Simulation summary

With DFT-PBEsol, we obtain for intermetallic AuInSn₄ [I-4m2, no. 119] a calculated band gap of 0.00 eV.
Calculations on NdMnGe (neodymium manganese germanide) [P4/nmm, no. 129] with DFT (r2SCAN) (remark: 4f levels left out) yield a calculated band gap of 0.00 eV.
With hybrid DFT (HSE06), we obtain for K₃CrH₇ (potassium chromium hydride) [Fmm2, no. 42] a calculated band gap of 4.64 eV.
With r2SCAN-L, we obtain for ordered TaCuSiAs₀.₅P₀.₅ [P4mm, no. 99] (at the lattice parameters of Zr₂Cu₂Si₂AsP) a calculated band gap of 0.00 eV.
Calculations on delta-Ho₂Si₂O₇ [Pnma, no. 62] with hybrid DFT (HSE06) (remark: 4f levels left out) yield a calculated band gap of 6.94 eV.
With DFT (r2SCAN), we obtain for intermetallic PdAu₄In [C2/m, no. 12] a calculated band gap of 0.00 eV.
With vdW-DF3-opt1, we obtain for kesterite-type CZTSe (3 GPa) a calculated band gap of 0.00 eV. In the lab, Cu2ZnSnSe4 (kesterite, I-4) at ambient pressure shows a band gap of 1.05 eV (direct, at zone centre, diffuse reflectance and transmission).
With hybrid DFT (HSE06), we obtain for NaNbO₂ (sodium niobium oxide) [P6₃/mmc, no. 194] a calculated band gap of 2.29 eV.
With hybrid DFT (HSE06), we obtain for Na2TiAs2 [Ibam] a calculated band gap of 0.71 eV.
Calculations on AlGa₃N₃As [Pm, no. 6] with hybrid DFT (HSE06) yield a calculated band gap of 0.00 eV.
Calculations on Ti₄Cd₂SiC [P2/c, no. 13] (periodic 2/2 multilayer) with DFT (r2SCAN) yield a calculated band gap of 0.00 eV.
With TPSSh, we obtain for Mg3CdF8 [Immm] a calculated band gap of 6.39 eV.
With hybrid DFT (HSE06), we obtain for ordered RbI₀.₆Br₀.₄ [C2/m, no. 12] a calculated band gap of 4.88 eV.
With hybrid DFT (HSE06), we obtain for MgCdZn4Se2Te4 [C222] a calculated band gap of 2.03 eV.
Calculations on Ag₄BiF₇ (silver bismuth fluoride) [C2/m, no. 12] with hybrid DFT (HSE06) yield a calculated band gap of 2.53 eV.
With r2SCAN+U+rVV10, we obtain for Cs₂LiCu₂Br₆ (cesium lithium copper bromide) [C2/m, no. 12] a calculated band gap of 0.23 eV.
With PBEsol+DMFT, we obtain for intermetallic FeNi₉Zn₂ [P4/mmm, no. 123] a calculated band gap of 0.00 eV.
With hybrid DFT (HSE06), we obtain for ordered KCdWTe₂Br₁.₅Cl₁.₅ [R3, no. 146] a calculated band gap of 1.44 eV.
Calculations on BaBi2O6 [P-31m] with HISS yield a calculated band gap of 3.45 eV. Experiment gives it an optical gap of 2.6 eV (diffuse reflectance).
With hybrid DFT (HSE06), we obtain for Y₂OBr₃ [C2/m, no. 12] a calculated band gap of 1.47 eV.
With PBE0, we obtain for TiSn₂PtSe₈ (titanium tin platinum selenide) [P2/m, no. 10] (at the lattice parameters of ZrSn₂PtSe₈) a calculated band gap of 1.33 eV.
With hybrid DFT (HSE06), we obtain for Ba₂SrIn₂O₆ (barium strontium indium oxide) [I4/mmm, no. 139] a calculated band gap of 2.20 eV.
With hybrid DFT (HSE06), we obtain for intermetallic MnPtAl [P6₃/mmc, no. 194] a calculated band gap of 0.00 eV.
With r2SCAN+U, we obtain for SrCeI₄ (strontium cerium iodide) [C2/c, no. 15] a calculated band gap of 0.00 eV.